Computed values

Compound & Space group & Functional & Unit cell volume [Å³] & Number of atoms in the cell \\
\hline
Mg$_{3}$CdCu$_{6}$Ga$_{2}$ & No. 156 & SevenNet-l3i5 (machine-learned potential) & 180.4 & 12 \\